DFT (PBEsol) predicts that In2Al2PAs3 (R3m) (+2.25% shear strain between [1-100] and [11-20]) has a lowest optical phonon at the zone centre (negative if imaginary) of 41.34 cm⁻¹.
PET-OMAD-S (machine-learned potential) predicts that MgVPd2 (P4/mmm) has a lowest optical phonon at the zone centre (negative if imaginary) of 111.8 cm⁻¹.
MACE-MPA-0 (machine-learned potential) gives Mn2CoGa (P4mm) (on the lattice of Mn2CoAl) a lowest optical phonon at the zone centre (negative if imaginary) of 152.8 cm⁻¹.
HSE06+D3 predicts that carbon dioxide (R-3c) (at 2 GPa) has a lowest optical phonon at the zone centre (negative if imaginary) of 43.60 cm⁻¹.
DFT (PBEsol) gives BeCdGe2As4 (I-4) a lowest optical phonon at the zone centre (negative if imaginary) of 63.73 cm⁻¹.
r2SCAN meta-GGA gives orthorhombic indium vanadate a lowest optical phonon at the zone centre (negative if imaginary) of 107.7 cm⁻¹, a mean lattice thermal conductivity at 300 K of 11.79 W/(m K) and a mean lattice thermal conductivity at 300 K with a single isotope of each element of 11.81 W/(m K).
DFT (PBEsol) gives B20 RuGe (+2.25% biaxial strain in the (111) plane) a lowest optical phonon at the zone centre (negative if imaginary) of 114.0 cm⁻¹.
r²SCAN+D3(BJ) gives InGa3Te3S (P3m1) (+2% biaxial strain in the (0001) plane, other dimensions held) a lowest optical phonon at the zone centre (negative if imaginary) of 15.89 cm⁻¹.
r2SCAN meta-GGA predicts that WN2 (Fd-3m) has a lowest optical phonon at the zone centre (negative if imaginary) of 63.46 cm⁻¹.
r²SCAN+D3(BJ) predicts that TiZr4S3Se7 (P3m1) has a lowest optical phonon at the zone centre (negative if imaginary) of 15.28 cm⁻¹.
r2SCAN meta-GGA gives SrScS2Cl (C2/m) a lowest optical phonon at the zone centre (negative if imaginary) of -46.37 cm⁻¹, a mean electronic relative permittivity of 4.362 and a long-wavelength refractive index (mean over directions) of 2.088.
r2SCAN meta-GGA predicts that MgAl2SnO6 (R3) (+1.5% biaxial strain in the (0001) plane, other dimensions held) has a lowest optical phonon at the zone centre (negative if imaginary) of 216.5 cm⁻¹, a mean electronic relative permittivity of 3.442, a long-wavelength refractive index (mean over directions) of 1.855 and a birefringence (extraordinary less ordinary index) of -0.045.
rVV10 predicts that Hf2PtS5Se (P3m1) (-1% uniaxial strain along [1-100]) has a lowest optical phonon at the zone centre (negative if imaginary) of 21.15 cm⁻¹.
MACE-MPA-0 (machine-learned potential) gives RbNaSe (P4/nmm) a lowest optical phonon at the zone centre (negative if imaginary) of 57.00 cm⁻¹.
HISS gives PdNi2InSb (P3m1) a lowest optical phonon at the zone centre (negative if imaginary) of 93.10 cm⁻¹.
SevenNet-0+D3(BJ) (machine-learned potential) gives BaCaSe2O6 (R-3) a lowest optical phonon at the zone centre (negative if imaginary) of 76.67 cm⁻¹.
r2SCAN meta-GGA predicts that Cs2RbCl3 (P-3m1) has a lowest optical phonon at the zone centre (negative if imaginary) of 43.00 cm⁻¹.
DFT (PBEsol) gives ScPdGa (Cmcm) a lowest optical phonon at the zone centre (negative if imaginary) of 42.29 cm⁻¹, an electron-phonon coupling constant λ of 0.412 and an electrons' mean free path at 300 K of 7.702 nm.
HSE06 hybrid DFT predicts that KInH2F4 (I422) has a lowest optical phonon at the zone centre (negative if imaginary) of -53.79 cm⁻¹.
DFT (PBEsol) gives Ti4V2CN5 (P3m1) a lowest optical phonon at the zone centre (negative if imaginary) of 92.28 cm⁻¹, a resistivity from phonons at 300 K (in the basal plane) of 59.81 μΩ cm, a resistivity from phonons at 300 K (along c) of 53.20 μΩ cm, an electron-phonon coupling constant λ of 0.328 and an electrons' mean free path at 300 K of 4.355 nm.
DFT (PBEsol) predicts that NbTa2C2 (R-3m) has a lowest optical phonon at the zone centre (negative if imaginary) of 106.1 cm⁻¹, a resistivity from phonons at 300 K (in the basal plane) of 18.37 μΩ cm, a resistivity from phonons at 300 K (along c) of 10.15 μΩ cm, an electron-phonon coupling constant λ of 0.379 and an electrons' mean free path at 300 K of 9.245 nm.
DFT (PBEsol) gives Sc4N2O3 (C2/m) a lowest optical phonon at the zone centre (negative if imaginary) of 146.7 cm⁻¹, a mean electronic relative permittivity of 6.017 and a long-wavelength refractive index (mean over directions) of 2.453.
DFT (PBEsol) gives In3Al4P3As4 (R3m) a lowest optical phonon at the zone centre (negative if imaginary) of 31.42 cm⁻¹.
Stillinger-Weber (force field) predicts that Zn2HgSeTe2 (Cm) has a lowest optical phonon at the zone centre (negative if imaginary) of 57.80 cm⁻¹.